r²SCAN gives Sr2PtAu3Zn4 (P-4m2) a states at the Fermi level per eV per atom of its element (Sr 4d) of 0.51, a states at the Fermi level per eV per atom of its element (Pt 5d) of 0.27, a states at the Fermi level per eV per atom of its element (Au 5d) of 0.060 and a states at the Fermi level per eV per atom of its element (Zn 3d) of 0.006.